[PBEsol+DMFT] MoNi₂Al in P4/mmm: electronic heat capacity coefficient γ = 9.628 mJ/(mol K²)
[r2SCAN] HfTi₆Bi in Amm2: energy above hull = 69 meV/atom, cohesive energy = 4.63 eV/atom, states at Fermi level = 1.04 per eV per atom, unenhanced Sommerfeld coefficient = 19.60 mJ/(mol K²), density = 7.39 g/cm³, formation energy with spin-orbit coupling = -0.015 eV/atom
[r2SCAN+rVV10] ZnSn2Bi in R3m: energy above hull = 144 meV/atom, cohesive energy = 2.65 eV/atom, states at Fermi level = 0.37 per eV per atom, unenhanced Sommerfeld coefficient = 3.52 mJ/(mol K²), density = 7.98 g/cm³, formation energy with spin-orbit coupling = 0.143 eV/atom
[r2SCAN] Ca₂Rh₂InSn₃ in Cm: energy above hull = 0.0 meV/atom, cohesive energy = 4.10 eV/atom, states at Fermi level = 0.39 per eV per atom, unenhanced Sommerfeld coefficient = 7.36 mJ/(mol K²), density = 7.07 g/cm³, formation energy with spin-orbit coupling = -0.691 eV/atom
[r2SCAN+U] Ba₂MnO₃F in P4/nmm: energy above hull = 22 meV/atom, states at Fermi level = 0.14 per eV per atom, unenhanced Sommerfeld coefficient = 2.24 mJ/(mol K²), density = 5.97 g/cm³
[r2SCAN] Y₃FeAl₃Ge₂ in P-62m: energy above hull = 0.0 meV/atom, cohesive energy = 4.66 eV/atom, states at Fermi level = 0.09 per eV per atom, unenhanced Sommerfeld coefficient = 1.98 mJ/(mol K²), density = 5.19 g/cm³
[r2SCAN] BaAg₂Ge₂ in I4/mmm: isochoric heat capacity (50 K) = 64.5 J/(mol K), isochoric heat capacity (100 K) = 102.0 J/(mol K), isochoric heat capacity (200 K) = 118.0 J/(mol K), isochoric heat capacity (298 K) = 121.5 J/(mol K), isochoric heat capacity (600 K) = 124.0 J/(mol K), isochoric heat capacity (1000 K) = 124.5 J/(mol K)
[a learned potential, quasi-harmonic to first order, at constant pressure, without any electrons' part, on a structure that the potential relaxed and DFT didn't] Cu₂SiS₃ in Cc: heat capacity at constant pressure at 300 K by a learned potential = 130.8 J/(mol K)